DFT-r2SCAN run on ZrCo2Sb2 (I4/mmm) finished: volume = 17.9 Å³ per atom
DFT-r2SCAN run on Ca3Au8Si3 (C2/m) finished: volume-normalized absorption cross section of a small nanosphere in water (400–700 nm) = 21 μm²/μm³, volume-normalized absorption cross section of a small nanosphere in water (700–1350 nm) = 5.1 μm²/μm³
r2SCAN + SOC run on CsC4O3N2H4I (P-1), hole carriers finished: Seebeck coefficient α for a doping density of 1e+18/cm³ at 300 K = 692 uV/K, Seebeck coefficient α for a doping density of 1e+19/cm³ at 300 K = 494 uV/K, Seebeck coefficient α for a doping density of 1e+20/cm³ at 300 K = 294 uV/K, Seebeck coefficient α for a doping density of 1e+21/cm³ at 300 K = 84 uV/K
r2SCAN with HSE06 band edges run on spinel Sn3N4, native N interstitial, in equilibrium with the phases into which the crystal would decompose (remark: further charges may be stable) finished: defect formation energy at the valence band maximum (q = +1) = 2.24 eV
r2SCAN+U+rVV10 shifted to the HSE06 gap run on VOBrCl (C2) finished: refractive index at 589 nm nearly normal to the bc plane = 2.23, index of refraction at 589 nm for light polarized 3° from the c-axis = 2.40, refractive index along the b axis at 589 nm = 2.45
r2SCAN+rVV10 with HSE06 band edges run on SiO2(100) (P4_12_12) on a rhombohedral BaTiO3(11-20) substrate finished: Ev(SiO2) - Ev(BaTiO3) = -1.58 eV, Ec(SiO2) - Ec(BaTiO3) = 2.31 eV
r2SCAN shifted to the HSE06 gap run on Ca6ZrO8 (Fm-3m) finished: E_onset (direct absorption, α = 10/μm) = 6.22 eV, direct absorption coefficient at 589 nm = 0.00 per μm, η_max of an ideal 0.5 μm thick solar cell (direct transitions only) = 0.0 %
DFT-r2SCAN run on Ir3AuZn4 (I4/mmm), 193Ir Mössbauer spectrum finished: average isomer shift relative to Ir metal = -1.34 mm/s
r2SCAN+rVV10 with HSE06 band edges run on monolayer SnSe2 stacked on monolayer Mo0.25W0.75Te2 (remark: unreliable, as it has next to no gap) finished: Ec(SnSe2) - Ec(Mo0.25W0.75Te2) = -1.078 eV
DFT-r2SCAN run on ordered CaSe0.5Te0.5 (P4/mmm) finished: energy difference ΔE with respect to the R-3m phase = 27.52 meV/atom
r2SCAN with HSE06 band edges run on Rb2Li2SiO4 (P-1), F at the O position, site 2i at 0.23 0.21 0.9 finished: unpaired electron number in the q = +1 state = 0.00, unpaired electron number in the q = 0 state = 1, unpaired electron number in the q = -1 state = 0.00
DFT-r2SCAN run on Li2CuSb (F-43m), at 300 K finished: frequency ω at which the normalized cumulative κL of 100 nm grains reaches 50% = 67 cm^-1, frequency ω at which the normalized cumulative κL of 100 nm grains reaches 90% = 100 cm^-1
DD-RSH-CAM run on Tb3WO6(BO3) (P63), O vacancy, site 6c at 0.2 0.73 0.67 (remark: further charges may be stable; 4f levels left out) finished: ε(+2/+1) − Ev = 4.41 eV, Ec − ε(+2/+1) = 1.77 eV, ε(+1/0) − Ev = 4.63 eV, Ec − ε(+1/0) = 1.56 eV
r2SCAN+rVV10 run on C10H12AgN3O6 (P-1) finished: E_form = -0.30 eV/atom
DFT-r2SCAN run on Zr3Hg (Pm-3n) finished: density of states at the Fermi level with spin-orbit coupling = 0.73 per eV per atom
DFT-r2SCAN run on LaAl (Cmcm) finished: ħω_p (intraband, unscreened) = 2.58 eV, minimum unscreened ħω_p over polarizations = 1.99 eV, lowest plasmon excitation energy = 12.07 eV, −ε1/ε2 at 633 nm = 0.12, solar energy absorption of an opaque layer = 37 %, luminous transmittance of a 10 nm thick film = 18 %
optB86b-vdW run on NaBiPd2F8 (I422) finished: net magnetic moment μ = 0.00 μ_B/atom
PET-MAD-S 1.6+D3(BJ) (machine-learned potential) run on ZnSnCl6 (P-3) finished: VRH shear modulus G = 6.95 GPa, Hill-averaged Young's modulus = 18.94 GPa, highest Γ-point phonon frequency of the simulation cell = 380.7 cm^-1, energy per atom referenced to the R-3 atomic arrangement = -3.299 meV/atom, Poisson's ratio (Hill) = 0.362, longitudinal wave velocity of the polycrystalline aggregate = 3.037 km/s
DFT-HSE06 run on GaPoBr (P2_1/c), Ga vacancy defect finished: ε(−1/−2) − Ev = 1.79 eV, Ec − ε(−1/−2) = 0.40 eV, ε(−2/−3) − Ev = 1.87 eV, Ec − ε(−2/−3) = 0.32 eV
r2SCAN + SOC run on Ga4Se3S (P63mc), electrons finished: Seebeck coefficient α for a doping density of 1e+18/cm³ at 900 K = -679 uV/K, Seebeck coefficient α for a doping density of 1e+19/cm³ at 900 K = -481 uV/K, Seebeck coefficient α for a doping density of 1e+20/cm³ at 900 K = -288 uV/K, Seebeck coefficient α for a doping density of 1e+21/cm³ at 900 K = -124 uV/K
r2SCAN+U run on CuFeV2O7 (C2) finished: largest phonon frequency in the Brillouin zone = 955 cm^-1, zone-center wavenumber νLO of the highest longitudinal mode = 928 cm^-1, average phonon frequency ⟨ω⟩ = 366 cm^-1, Debye temperature θD from the average phonon frequency = 702 K, largest gap in the vibrational density of states (VDOS) = 121 cm^-1, ZPVE = 68.1 meV/atom
DFT-r2SCAN run on TaNb2W3Mo6 (Immm) finished: ωp = 7.09 eV, RMS Fermi velocity = 7.91 ×10⁵ m/s, product of electrical resistivity ρ and carrier mean free path λ = 8.18 ×10⁻¹⁶ Ω m², minimum plasma frequency = 6.99 eV, ωp,max = 7.20 eV, product of bulk resistivity and mean free path (ρ0λ) along the optimal axis = 8.01 ×10⁻¹⁶ Ω m²
DFT-r2SCAN run on YV6Ge6 (Immm) finished: maximum ρλ over the transport axes = 40.0 ×10⁻¹⁶ Ω m²
DFT-r2SCAN run on L21 Rh2MnAl(110), Rh2MnAl termination above Rh2MnAl finished: surface energy γ = 2.10 J/m2